## orthorhombic Rb2NiPt2S4 in Fmmm, No. 69
r2SCAN+rVV10 results
Bader partial charge averaged over Rb sites: 0.83 e
Bader partial charge averaged over Ni sites: 0.53 e
Bader partial charge averaged over Pt sites: 0.11 e
Bader partial charge averaged over S sites: -0.60 e

## trigonal TaNb4V in P-3m1, No. 164
r2SCAN meta-GGA results
Ta-site μ_spin magnitude (incl. SOC): 0.18 μ_B
V-site μ_spin magnitude (incl. SOC): 1.68 μ_B
total spin magnetic moment with spin-orbit coupling: 1.68 μB per formula unit

## HZO (HfZrO4) in Pc, No. 7, vacancy-vacancy pair (VHf–VO), an ordered alloy
PBE0 results
remark: v_Hf–v_O(-4) may not be converged
trap level Et − Ev (3-/4-): 5.71 eV

## monoclinic Ti2SeS2 in C2/m, No. 12
HSE06+D3 results
ρ: 4.65 g/cc

## trigonal NaSrYH6 in P3, No. 143
r2SCAN meta-GGA results
electron density-of-states effective mass: 1.6 m₀
electron effective density of states (Nc) at room temperature: 5.1e+19 cm⁻³
CB1–CB2 separation: 0.81 eV
effective hole mass: 2.0 m₀
effective hole mass for density of states calculations: 4.3 m₀
effective density of states at the valence band edge at room temperature: 2.2e+20 cm⁻³

## cubic Y12Co6Sn in Im-3, No. 204
r2SCAN meta-GGA results
interstitial electron count per f.u.: 1.43

## rhombohedral Li2TaNbO6 in R3, No. 146
r2SCAN meta-GGA results
average phonon frequency of the Li atoms: 334 1/cm
average phonon frequency of the Ta atoms: 174 1/cm
average phonon frequency of the Nb atoms: 253 1/cm
average phonon frequency of the O atoms: 441 1/cm

## glassy Ge24Se46S30
r2SCAN with HSE06's shift results
remark: a learned potential made the glass
n at 1550 nm: 2.265

## rhombohedral CaCdBr2 in R-3m, No. 166
HSE06 hybrid DFT results
calculated electronic band gap: 2.14 eV

## monoclinic CuIn3Sn in C2/m, No. 12
r2SCAN meta-GGA results
ρλ product along the least favorable axis: 14.2 ×10⁻¹⁶ Ω m²

## 4H-SiC(000-1) covered by Dy
r2SCAN with HSE06 band edges results
remark: this method failed its lab check; 4f levels left out
Schottky barrier to the conduction band: 2.19 eV
Schottky barrier to the valence band: 0.94 eV

## orthorhombic Sr2MnSbSe5 in Cmc21, No. 36
r2SCAN+rVV10 results
Fermi-level density of states: 0.36 per eV per atom